Calculated properties

| Crystal | Symmetry | Functional | Longest center-to-vertex distance in the Cs coordination polyhedron [Å] |
|---|---|---|---|
| HgYCsSe3 | Cmcm | HSE06 hybrid DFT | 4.275 |